At the PBEsol level, In6AlSb7 (Imm2, #44) shows a calculated E_gap (HOMO-LUMO) of 0.000 eV. At the PBEsol level, Mn at the Pd position in palladium diselenide (PdSe2) (Pbca, #61) (1 out of 8) shows a calculated E_gap (HOMO-LUMO) of 0.000 eV. According to LDA, a neutral Cd interstitial in RbKCd2As2 (P4mm, #99) (24-atom supercell) has a calculated E_gap (HOMO-LUMO) of 0.000 eV. At the SOGGA level, a 2D sheet of BaPbI shows a calculated E_gap (HOMO-LUMO) of 0.000 eV. According to BEEF-vdW, Sb substituting for Si (site 3 of 7) in Sn5Si7 (Pmm2) (1 in 14) has a calculated E_gap (HOMO-LUMO) of 0.000 eV. According to HSE06, a neutral La vacancy in LaPd6In (P4/mmm) (32-atom cell) has a calculated E_gap (HOMO-LUMO) of 0.000 eV. At the PBEsol level, Se at the As position (next to 4 In) in In3Ga2As2Sb3 (C2, #5) (1 out of 6) shows a calculated E_gap (HOMO-LUMO) of 0.000 eV. At the HSE06 level, a neutral vacancy on the N sublattice (next to 2 Ge and 2 Si) in SnGe2Si3N8 (Imm2, #44) (28-atom supercell) shows a calculated E_gap (HOMO-LUMO) of 0.000 eV. At the HSE06 level, a neutral S interstitial in PbSnSSe (R3m, #160) (32-atom supercell) shows a calculated E_gap (HOMO-LUMO) of 0.035 eV. At the HSE06 level, In7GaAs4Sb4 (Pm, #6) shows a calculated E_gap (HOMO-LUMO) of 0.019 eV. At the LDA level, a neutral vacancy on the Zn sublattice (site 1 of 3) in Cd3Zn3S4Te2 (Cm, #8) (36-atom supercell) (remark: doubtful) shows a calculated E_gap (HOMO-LUMO) of 0.150 eV. According to HSE06, neutral interstitial Li in Ba4PbSn3O12 (Im-3m, #229) (40-atom supercell) has a calculated E_gap (HOMO-LUMO) of 0.000 eV.